Sc6WTe2 in P-62m | r2SCAN (remark: metallic, and in good metals electrons carry most of the heat) | K/G: 1.72 | longitudinal elastic wave velocity (vl): 4.59 km/s | shear-wave speed cs: 2.63 km/s | vm: 2.92 km/s | TD: 306 K | glass limit of κ_lat: 0.68 W/mK